First-principles data

orthorhombic Mo1 Ta2 Ti1 (Immm) by PBEsol+DMFT => largest screened d-shell local moment in the paramagnetic phase 0.123 μ_B, largest instantaneous d-shell magnetic moment 1.726 μ_B, quasi-particle mass in units of the bare band mass 1.073
monoclinic La2 O6 Pu1 Rb2 (C2/m) by r2SCAN+U => net magnetization 0.36 Bohr magnetons per atom
monoclinic Ge1 Ni1 Y2 (P21/m) by DFT (r2SCAN) => mean imaginary dielectric constant ε₂ due to interband transitions at wavelengths of 800 to 2500 nm 28
γ′-Ni3Al (Pm-3m) by DFT (r2SCAN) => vibrational contribution to the free energy at 50 K 43 meV atom⁻¹, vibrational contribution to the free energy at 100 K 41 meV atom⁻¹, vibrational contribution to the free energy at 200 K 30 meV atom⁻¹, vibrational contribution to the free energy at 298 K 8 meV atom⁻¹, vibrational contribution to the free energy at 600 K -98 meV atom⁻¹, vibrational contribution to the free energy at 1000 K -298 meV atom⁻¹
rhombohedral Ba4 Hf1 Mn3 O12 (R-3m) by r2SCAN+U => net magnetization 0.00 Bohr magnetons per atom
monoclinic Ag1 Au4 (C2/m) by DFT (r2SCAN) => color coordinate L* 87, CIELAB a* 14, b* coordinate in CIELAB colour space 27, CIE 1976 a,b chroma 31
TaIrGe (F-43m) by DFT (PBEsol) => volume 17.6 Å³ per atom
monoclinic Al1 Na1 O5 U1 (C2/c) by DFT (r2SCAN) => size of the Al NMR quadrupolar coupling CQ 2.98 MHz, highest NQR transition frequency for Al 0.813 MHz, electric field gradient Vzz at U -8.93 ×10²¹ V/m², asymmetry parameter η of the U EFG tensor 0.65
orthorhombic Sb6 Sn2 Sr5 (Pbam) by r2SCAN+rVV10 => calculated band gap 0.18 eV
(101) tetragonal Co1 Fe4 Si1 surface (P4/mmm), 10.6 Å thick by HISS (remark: doubtful: it includes the strain energy of another functional's geometry) => surface energy per unit area 1.86 J/m²
La2Cu15Ag2 (R-3m) by DFT (r2SCAN) => calculated band gap 0.00 eV
monoclinic Ca1 Ge2 Tc2 (C2/m) by DFT (r2SCAN) => net magnetization 0.00 Bohr magnetons per atom
triclinic Cl1 Cu1 Gd1 O6 Se2 (P-1) by DFT (r2SCAN) => hole eff. mass (11° from c) 23 m_e
rhombohedral F6 Li1 Ru1 (R-3) by DFT (r2SCAN) => stiffness coefficient c15 -1.0 GPa
orthorhombic Cu3 S3 Sb1 (P212121) by DFT (r2SCAN) => electron effective mass 0.82 m_e
tetragonal Ga1 Hf2 Pt2 Sb1 (I-42d), CB electrons by HSE06+SOC => Seebeck coefficient at 900 K and a carrier concentration of 1e+18 cm⁻³ -687 μV K⁻¹, Seebeck coefficient at 900 K and a carrier concentration of 1e+19 cm⁻³ -506 μV K⁻¹, Seebeck coefficient at 900 K and a carrier concentration of 1e+20 cm⁻³ -311 μV K⁻¹, Seebeck coefficient at 900 K and a carrier concentration of 1e+21 cm⁻³ -137 μV K⁻¹
(41-50) rhombohedral Ba1 C1 N2 surface (R-3c), N-terminated, with BaC (out of BaCN), half a plane of N, Ba, C, N (out of BaCN), BaC and N beneath by DFT (r2SCAN) => surface energy per unit area 0.25 J/m²
Sr2BiSbO6 (C2/m) by DFT (r2SCAN) (remark: without LO-TO splitting) => maximum zone-center phonon frequency (no LO-TO splitting) 683 cm-1
In5S6 (P-3m1) by DFT (r2SCAN) => net magnetization 0.00 Bohr magnetons per atom
monoclinic Ba3 Li2 O6 U1 (C2/m) by r2SCAN+U => O 2p PDOS per atom integrated over occupied states 5.0, barycentre of the filled part of the O 2p band referenced to the Fermi energy -4.20 eV
chalcopyrite BeSnAs2 (I-42d), C replacing As by r2SCAN with HSE06 band edges => transition level ε(0/-) measured from the VBM 0.03 eV, transition level ε(0/-) measured down from the CBM 1.31 eV
monoclinic Ag1 Cl4 Li1 (C2/c) by rev-vdW-DF2 => volume 22.2 Å³ per atom
monoclinic Ge2 Ni3 Si2 Zr1 (Pm), neutral Si-on-Ge antisite (6-fold site), periodic cell with 32 atoms by hybrid DFT (HSE06) => N(E) within ~0.4 eV of EF 0.290 states/eV per atom
monoclinic Ge1 Ni2 Y2 (C2/c) by DFT (r2SCAN) => worst-axis ρ0λ 29.7 ×10⁻¹⁶ Ω m²
tetragonal Li1 Pu4 Tl5 (P4/mmm) by DFT (r2SCAN) => average Bader volume of Li 3.8 Å³, average Bader volume of Pu 24.9 Å³, average Bader volume of Tl 31.2 Å³
tetragonal Al3 Fe4 Mn1 (I4/mmm) by DFT (r2SCAN) => ΔEf -0.12 eV/atom
Pb2Sb2O4BrCl (Amm2) by MACE-MPA-0 (machine-learned potential) => ΔEf -1.43 eV/atom
ScIrFeGa (F-43m) by hybrid DFT (HSE06) => ΔEf -0.42 eV/atom
monoclinic Ge3 Si1 W1 Zr1 (C2) by DFT (r2SCAN) => crystal density 8.865 g/cm3, mean nearest-neighbor separation 2.591 angstrom, a 4.962 angstrom, cell parameter along the b axis 8.990 angstrom, unit cell dimension c 5.030 angstrom, cell angle beta (conventional cell) 119.5 deg
CuAu-ordered CuAlS2 by DFT (r2SCAN) => Al–S nearest-neighbor distance 2.27 angstrom, Cu–S nearest-neighbor distance 2.29 angstrom
monoclinic Al1 Li2 Mn1 O4 (P21/c) by r2SCAN+U => net magnetization 0.00 Bohr magnetons per atom
(101) stannite-type Cu2ZnSnSe4 surface, terminated by half a plane of Zn, with Se beneath by DFT (r2SCAN) => Δz of surface Zn (positive away from the slab center) -1.46 angstrom